Calculated properties

* Cs2F6LiRh in Fm-3m, #225: SG4 lowest optical phonon at the zone centre (negative if imaginary) -92.98 cm⁻¹, mean electronic relative permittivity 2.715, long-wavelength refractive index (mean over directions) 1.648, birefringence (extraordinary less ordinary index) 0.000
* CsLi2Cd2Cl7 in I4/mmm: r²SCAN+rVV10 electron mass (in the ab plane) 0.37 m_e, electron mass (along c) 2.0 m_e
* C4H6N10 in P21/c, #14: r²SCAN+rVV10 shifted to the HSE06 gap computed onset above band gap 0.00 eV, onset of direct absorption at 10 per μm 2.36 eV, direct absorption at 589 nm 0.00 per μm, efficiency of an ideal solar cell 0.5 μm thick by direct absorption 16.2 %
* BaSn2Zn in Cmcm, #63: DFT (PBEsol) volume 28.0 Å³ per atom
* ordered In0.5Ga0.5S in I4/mcm, #140: DFT (r2SCAN) states at the Fermi level per eV per atom of its element (In 5s) 0.023, states at the Fermi level per eV per atom of its element (In 5p) 0.030, states at the Fermi level per eV per atom of its element (Ga 4s) 0.00, states at the Fermi level per eV per atom of its element (Ga 4p) 0.002, states at the Fermi level per eV per atom of its element (S 3p) 0.023
* amorphous Ni50W22B28 (at.%): DFT (r2SCAN) (remark: a learned potential made the glass) Kubo-Greenwood resistivity at 300 K 163 μΩ cm
* Ni3AgSb8 in R-3: DFT (r2SCAN) mean Bader charge (Ni) -0.26 e, mean Bader charge (Ag) -0.25 e, mean Bader charge (Sb) 0.13 e
* C3Cr4Sc2Si3 in C2/c, #15: DFT (r2SCAN) net moment 0.00 μB per atom
* Ir2Ru in P-3m1, #164: DFT (r2SCAN) interband ε2 (3 eV) 21, interband ε2 (5 eV) 5.8
* O2Rb2S2U in C2/m, #12: r²SCAN+rVV10 mean electron mass 9.20 electron masses
* Ge2Ru2SrY in P4mm, #99, in the SrCaRu2Ge2 lattice: DFT (PBEsol) density of states within about 0.2 eV of the Fermi level 0.701 states/eV per atom, Drude plasma energy (mean over directions) 2.432 eV, Drude plasma energy (in the basal plane) 2.421 eV, Drude plasma energy (along c) 2.454 eV, resistivity times mean free path, ρλ (mean over directions) 21.48 10⁻¹⁶ Ω m², resistivity times mean free path, ρλ (in the basal plane) 21.51 10⁻¹⁶ Ω m²
* NiPdTe in Pnma: DFT (r2SCAN) phonon-limited resistivity at 300 K along the best direction in r2SCAN 19.27 μΩ cm
* HfNi2Sn2 in P4/nmm, #129: hybrid DFT (HSE06) computed band gap 0.00 eV
* Pb2Ga2S5 in Pbca: DFT (r2SCAN) energy above hull 1 meV/atom, cohesive energy 3.68 eV/atom, density 5.59 g/cm³, formation energy with spin-orbit coupling -0.726 eV/atom [expt.: density 5.85 g/cm³ (orthorhombic, calculated from lattice parameters, X-ray diffraction)]
* CoMn in Pm-3m, #221, +1.5% axial strain in the [001] direction: DFT (r2SCAN) computed band gap 0.00 eV
* PtSi2Y2 in P4/mbm, #127: DFT (r2SCAN) states at the Fermi level 0.34 per eV per atom
* Cu2Ge2Sr(1 0 3) surface in I4/mmm, #139: DFT (r2SCAN) work function 3.63 eV
* olivine Mg2O4Si, 300 K: DFT (r2SCAN) lattice thermal conductivity (a) 6.6 W/(m K), lattice thermal conductivity (b) 12 W/(m K), lattice thermal conductivity (c) 14 W/(m K) [expt.: thermal conductivity 3.3 W/(m K) (forsterite, ceramic)]
* AsCa2 in Fm-3m, #225: r²SCAN+rVV10 unscreened plasma energy of free electrons 3.44 eV, lowest plasmon 1.16 eV, interband onset 1.34 eV, width of clear window above plasmon 0.18 eV, sunlight absorbed by an opaque piece 69 %, daylight through a 10 nm film 70 %
* Ba2InRh2 in C2/c, #15: DFT (r2SCAN) mean Bader charge (Ba) 1.11 e, mean Bader charge (Rh) -1.08 e, mean Bader charge (In) -0.05 e
* GaScY2 in P4/mmm, #123: DFT (r2SCAN) field gradient Vzz (Ga) -4.13 ×10²¹ V/m², field gradient's asymmetry (Ga) 0.00, quadrupole coupling size (Ga) 17.1 MHz, highest NQR line (Ga) 8.54 MHz
* As4BeMgSi2 in I-4, #82: DFT (r2SCAN) elastic constant (C16) -0.1 GPa
* AlLa2Ru2 in Cmce, #64: DFT (r2SCAN) energy of formation -0.45 eV per atom
* KS2Y in R-3m, #166: r²SCAN+rVV10 bulk over shear modulus 1.53, longitudinal sound speed 5.43 km/s, transverse sound speed 3.21 km/s, mean sound speed 3.55 km/s, Debye temperature 360 K, minimum lattice thermal conductivity 0.76 W/(m K)